First-principles data

[r²SCAN + spin-orbit coupling] SrAg2GeSe2S2 (C2), hole carriers (remark: The undoped crystal's own electrons and holes change the coefficient by 10 μV/K or more up to 10¹⁸ per cm³ at 900 K, and the second set's often at heavier doping and lower temperature too. Those values hang on the gap, and on giving electrons and holes the same relaxation time. r2SCAN usually makes a gap too narrow. HSE06 gives these bands a gap of 1.09 eV): Seebeck coefficient at 300 K (doping 1e+18 per cm³) = 387 μV/K, Seebeck coefficient at 300 K (doping 1e+19 per cm³) = 198 μV/K, Seebeck coefficient at 300 K (doping 1e+20 per cm³) = 62 μV/K
[r²SCAN + spin-orbit coupling] KP (potassium phosphide) (P212121), n-type carriers: Seebeck coefficient at 300 K (doping 1e+18 per cm³) = -478 μV/K, Seebeck coefficient at 300 K (doping 1e+19 per cm³) = -283 μV/K, Seebeck coefficient at 300 K (doping 1e+20 per cm³) = -112 μV/K, Seebeck coefficient at 300 K (doping 1e+21 per cm³) = -33 μV/K
[r²SCAN + spin-orbit coupling] NaBrO3 (P213), hole carriers (remark: The holes are so heavy that they may hop rather than move in bands, which the calculation assumes): Seebeck coefficient at 300 K (doping 1e+18 per cm³) = 817 μV/K, Seebeck coefficient at 300 K (doping 1e+19 per cm³) = 619 μV/K, Seebeck coefficient at 300 K (doping 1e+20 per cm³) = 420 μV/K, Seebeck coefficient at 300 K (doping 1e+21 per cm³) = 218 μV/K
[r²SCAN + spin-orbit coupling] MgMoO4·H2O (P-1), hole carriers (remark: The holes are so heavy that they may hop rather than move in bands, which the calculation assumes): Seebeck coefficient at 300 K (doping 1e+18 per cm³) = 791 μV/K, Seebeck coefficient at 300 K (doping 1e+19 per cm³) = 593 μV/K, Seebeck coefficient at 300 K (doping 1e+20 per cm³) = 395 μV/K, Seebeck coefficient at 300 K (doping 1e+21 per cm³) = 199 μV/K